Simulation summary

Q: What does r2SCAN+rVV10 give for Ti3Te2 [I4/mmm]?
A: The exfoliation energy is 26.8 meV Å⁻² and the exfoliation energy without dispersion correction is 6.9 meV Å⁻².